DFT results

Q: What does DFT-HSE06 give for an O self-interstitial (O_i) in a-O-La-Al (20 at.% La and 20 at.% Al, balance O) (mean of the individual site values) (remark: this method failed its lab check; a learned potential made the glass)?
A: The ε(+1/0) − E_v is 0.97 eV, the E_c − ε(+1/0) is 4.30 eV, the ε(0/-1) − E_v is 2.38 eV, the E_c − ε(0/-1) is 2.88 eV, the ε(-1/-2) − E_v is 1.56 eV and the E_c − ε(-1/-2) is 3.70 eV.

Task: estimate the DFT-HSE06 result for the complex formed by a substitutional S impurity at the O site and a substitutional Y impurity at the Hf site (SO–YHf) in monoclinic HfO2 (P2_1/c, #14) (remark: the host may rearrange around S_O–Y_Hf(+5); S_O–Y_Hf(+5) may not be converged; a level of S_O–Y_Hf may be missing).
Answer: ε(+5/+3) − E_v 1.30 eV and E_c − ε(+5/+3) 4.39 eV

Q: What does r²SCAN with HSE06 band edges give for an O self-interstitial (O_i) in orthorhombic BaSi2O5?
A: The ε(-1/-2) − E_v is 3.36 eV and the E_c − ε(-1/-2) is 3.25 eV.

Task: estimate the r²SCAN with HSE06 band edges result for a substitutional N impurity at the O site (NO) in clinopyroxene MgGeO3 (8f site at (0.14, 0.43, 0.6)).
Answer: ε(+1/0) − E_v 0.92 eV, E_c − ε(+1/0) 3.67 eV, ε(0/-1) − E_v 2.23 eV and E_c − ε(0/-1) 2.37 eV

Q: What does DD-RSH-CAM give for a substitutional F impurity at the O site (FO) in Ge(SeO3)2 (P2_1/c, #14) (4e Wyckoff site, (x, y, z) = (0.29, 0.71, 0.59))?
A: The ε(+1/0) − E_v is 3.69 eV, the E_c − ε(+1/0) is 4.11 eV, the ε(0/-1) − E_v is 5.46 eV and the E_c − ε(0/-1) is 2.34 eV.

Q: What does r²SCAN with HSE06 band edges give for a substitutional F impurity at the O site (FO) in scheelite-type CaMoO4 (I4_1/a, #88) (remark: further charges may be stable)?
A: The ε(+1/0) − E_v is 3.56 eV and the E_c − ε(+1/0) is 1.32 eV.

Task: estimate the r²SCAN+rVV10 with HSE06 band edges result for a substitutional F impurity at the Te site (FTe) in Ag2HgSnTe2S2 (C2, #5).
Answer: ε(+1/0) − E_v 0.65 eV and E_c − ε(+1/0) 0.01 eV

Q: What does r²SCAN with HSE06 band edges give for a substitutional Si impurity at the P site (SiP) in arsenopyrite-type RhP2 (P2_1/c, #14) (4e Wyckoff site, (x, y, z) = (0.17, 0.12, 0.81))?
A: The ε(0/-1) − E_v is 0.01 eV and the E_c − ε(0/-1) is 0.81 eV.